Simulation summary

## Ag2GaLa4Mg (#166)
PBEsol results
volume of the unit cell (hexagonal axes): 649.9 Å³
number of atoms in the cell: 24
volume per atom: 27.08 Å³

## RuIrSn6 (I4122)
r²SCAN results
unit cell volume: 1404 Å³
number of atoms in the cell: 64
volume per atom: 21.94 Å³

## AlTa3 (#63)
SevenNet-l3i5 (machine-learned potential) results
unit-cell volume (16 atoms): 280.9 Å³

## BaPtTe (#63)
SOGGA results
volume of the unit cell: 331.8 Å³
number of formula units Z: 4

## Ni5PtSn2 (#139)
SevenNet-l3i5 (machine-learned potential) results
volume of the conventional unit cell: 219.7 Å³
number of atoms in the cell: 16

## Pd2Pt5Rh2Te8 (#8)
r2SCAN+rVV10 results
conventional cell volume: 753.4 Å³
number of formula units Z: 2

## In2NV2 (#166)
r²SCAN results
unit cell volume (hexagonal axes): 239.4 Å³
number of formula units Z: 3
volume per atom: 15.96 Å³

## ZrN (P63/mmc)
PBEsol results
volume of the conventional unit cell (Z = 2): 47.11 Å³

## InSe2Y (#67)
SevenNet-0 (machine-learned potential) results
unit cell volume (16 atoms): 422.8 Å³

## As2BiLi12P (#44)
r²SCAN results
cell volume V (Z = 2): 534.2 Å³

## FPdSe2 (#20)
r²SCAN results
unit-cell volume (Z = 4): 305.1 Å³

## EuSrNF (R3m)
SevenNet-0 (machine-learned potential) results
volume of the conventional unit cell (hexagonal axes, 12 atoms): 221.6 Å³

## Fr3Cu2AgSb2 (C2/m)
r2SCAN+SOC results
conventional cell volume (Z = 2): 599.7 Å³
volume per atom: 37.48 Å³

## Ag2ZnPtS4 (R-3m)
r2SCAN+rVV10 results
volume of the conventional unit cell (hexagonal axes, Z = 3): 416.2 Å³

## AuBa2Ru (#160)
PET-OMat-S (machine-learned potential) results
unit cell volume (hexagonal axes, 12 atoms): 481.0 Å³

## Ba3Nb2O9Pb (#194)
PBEsol results
volume of the unit cell: 496.2 Å³
number of formula units Z: 2

## Mg3Cd5 (I4/mmm)
r²SCAN results
cell volume V: 339.7 Å³
number of formula units Z: 2
volume per atom: 21.23 Å³

## body-centered cubic Ag
CHGNet 0.3.0 (machine-learned potential) results
conventional cell volume (2 atoms): 36.02 Å³

## szomolnokite (FeSO4·H2O)
rev-vdW-DF2 results
unit cell volume: 365.0 Å³
number of formula units Z: 4

## As4Cu4Ge3SiZr4 (#121)
SOGGA results
conventional cell volume: 508.8 Å³
number of formula units Z: 2

## Ca2H4Pd (#139)
PBEsol results
volume of the unit cell: 166.9 Å³
number of atoms in the cell: 14

## CoAgCu2 (C2/m)
EAM (force field) results
conventional cell volume (8 atoms): 106.6 Å³

## Si2TiV (#11)
PBEsol results
cell volume: 109.9 Å³
number of atoms in the cell: 8

## BaSr (#221)
HISS results
volume of the unit cell: 126.1 Å³
number of formula units Z: 1